rhombohedral Sr2Rh3Ir (R-3m) | r²SCAN | small-sphere absorption in water over the 400–700 nm range: 19 μm²/μm³ | small-sphere absorption in water over the 700–1350 nm range: 3.2 μm²/μm³
Mg2RhAg (Fm-3m) | r²SCAN | small-sphere absorption in water over the 400–700 nm range: 25 μm²/μm³ | small-sphere absorption in water over the 700–1350 nm range: 4.8 μm²/μm³
monoclinic PtAu8Zn2 (C2/m) | r²SCAN | small-sphere absorption in water over the 400–700 nm range: 26 μm²/μm³ | small-sphere absorption in water over the 700–1350 nm range: 2.8 μm²/μm³
ZrPt3Zn2 (P-3m1) | r²SCAN | small-sphere absorption in water over the 400–700 nm range: 19 μm²/μm³ | small-sphere absorption in water over the 700–1350 nm range: 4.6 μm²/μm³